Formula, Space group, Case, Method, Remark, Energy of formation [eV per atom]
TiZn3O5, "Pca2_1, No. 29", -, r2SCAN meta-GGA, -, -2.18
Fe4PrP12, "Im-3, No. 204", -, r2SCAN meta-GGA, -, -0.54
Re3Sm2Si5, "P4/mnc, No. 128", -, r2SCAN meta-GGA, -, -0.62
Ru2ZrSiGe, "P4/mmm, No. 123", "SL with (m, n) = (1, 1)", GGA-PBEsol, -, -0.64
PtV2S2Se4, "P3m1, No. 156", -, HSE06 hybrid DFT, doubtful: it includes the strain energy of another functional's geometry, -0.72
strontium orthostannate, "P4_2/ncm, No. 138", -, r²SCAN+D3(BJ)-ATM, -, -2.70
molybdenum(III) oxide, "P2_1/m, No. 11", -, r2SCAN meta-GGA, -, -1.74
Sn2Ga5, "C2/m, No. 12", -, r2SCAN meta-GGA, -, 0.18
Zr3CN2, "P-3m1, No. 164", -, r2SCAN meta-GGA, -, -1.66
Os2FeTi5O, "P4/mmm, No. 123", -, r2SCAN meta-GGA, -, -1.05
NiLi8, I4/mmm, -, GGA-PBEsol, -, 0.07
Al2Ga2PbBaSe8, "P422, No. 89", -, GGA-PBEsol, -, -0.92
Ba2MnB2O6, "C2/m, No. 12", -, r²SCAN+U, -, -2.90
Nb3Cs4Si4O17, "C2/m, No. 12", -, r2SCAN meta-GGA, -, -2.83
La3Pt8Sb, R3m, -, r2SCAN meta-GGA, -, -0.99
AlFeSb, "P3m1, No. 156", -, r²SCAN+rVV10, -, -0.04